First-principles data

Task: estimate the GGA-PBE result for tetragonal SnGa (space group I-4m2).
Answer: volume of the unit cell 96.04 Å³ and number of formula units Z 2